According to r2SCAN, Ga1 Mg2 Pd2 Sc5 (space group P4/mbm) has an absorption cross section per unit volume of a small sphere in water from 400 to 700 nm of 22 μm²/μm³ and an absorption cross section per unit volume of a small sphere in water from 700 to 1350 nm of 6.6 μm²/μm³. At the r2SCAN level, Ni3Zn2In (space group P4/mmm) shows an absorption cross section per unit volume of a small sphere in water from 400 to 700 nm of 24 μm²/μm³ and an absorption cross section per unit volume of a small sphere in water from 700 to 1350 nm of 6.4 μm²/μm³.